Q: What does HSE06 give for ZnGa$_2$TeO$_6$ (space group C2/c)?
A: The calculated band gap is 4.16 eV.

Q: What does HSE06 give for K3TiCl6 (space group P21/c)?
A: The calculated band gap is 2.81 eV.

Q: What does HSE06 give for SrCd$_5$Bi$_4$ (space group P$\bar{3}$m1) (ε_[11$\bar{2}$0] = -1%, uniaxial)?
A: The calculated band gap is 0.00 eV.

Q: What does HISS give for RbAgH$_2$Br$_4$ (space group I222)?
A: The calculated band gap is 4.80 eV.